DFT results

Task: estimate the optB86b-vdW result for Mn2Mo3O8 (space group P63mc).
Answer: calculated least direct gap 0.72 eV

Q: What does DFT (r2SCAN) give for Li2BeCl4 (space group I-4)?
A: The calculated least direct gap is 6.90 eV.

Task: estimate the hybrid DFT (HSE06) result for Ac2AgIrO8 (space group P-1, #2).
Answer: calculated least direct gap 1.20 eV

Task: estimate the hybrid DFT (HSE06) result for NaLiMgO2 (space group P3m1, #156).
Answer: calculated least direct gap 4.64 eV and calculated band gap with spin-orbit coupling 4.63 eV